First-principles data

| formula | symmetry | theory | result |
|---|---|---|---|
| Hf3GeO | Cmcm | r2SCAN meta-GGA | volume of the conventional unit cell (20 atoms) 320.0 Å³ |
| HfFe₆Ir | P4/mmm, #123 | DFT (PBEsol) | unit cell volume 100.1 Å³; number of formula units Z 1 |
| B₈C₄SeS₃ | C2, #5 | MACE-MPA-0 (machine-learned potential) | conventional cell volume 304.0 Å³; number of formula units Z 2; volume per atom 9.501 Å³ |
| La₃Sc₃P₂As₃Sb | Cm, #8 | HSE06 hybrid DFT | unit cell volume (24 atoms) 610.5 Å³ |
| RbLiLu₂S₄ | R3̄m, #166 | r²SCAN+rVV10 | unit cell volume (hexagonal axes) 535.4 Å³; number of atoms in the cell 24 |
| BaPt2CuGa4 | R-3m | r2SCAN meta-GGA | volume of the unit cell (hexagonal axes) 462.0 Å³; number of atoms in the cell 24 |
| La3GeTe2 | C2/c | r²SCAN+rVV10 | conventional cell volume 788.4 Å³; number of formula units Z 4; volume per atom 32.85 Å³ |
| MgO4H2 | P-1 | r2SCAN meta-GGA | unit cell volume 59.29 Å³; number of atoms in the cell 7 |